We ran DFT (LDA) on K6OTe2 [Fm-3m] and found that its unit cell volume (Z = 4) is 1093 Å³ and its volume per atom is 30.35 Å³. We ran DFT (LDA) on BaPdZn3 [Pm-3m] and found that its unit cell volume is 107.5 Å³ and its number of atoms in the cell is 5. We ran MACE-MPA-0 (machine-learned potential) on WNi2 [P6/mmm] and found that its unit cell volume is 37.10 Å³, its number of formula units Z is 1 and its volume per atom is 12.37 Å³. When Lu3TiO [Pm-3m] is calculated with SevenNet-0 (machine-learned potential), the unit cell volume is 100.2 Å³, the number of formula units Z is 1 and the volume per atom is 20.04 Å³. When VCu2 [Immm] is calculated with DFT-r2SCAN, the unit cell volume is 72.03 Å³ and the number of atoms in the cell is 6. When P4S [Amm2] is calculated with HSE06+D3, the unit cell volume (Z = 2) is 204.9 Å³. We ran DFT-r2SCAN on ZrZnSn2 [P4/mmm] and found that its unit cell volume is 84.38 Å³ and its number of formula units Z is 1. We ran DFT-PBE on Ba2CaWO6 [I4/m] and found that its unit cell volume is 304.0 Å³ and its number of formula units Z is 2.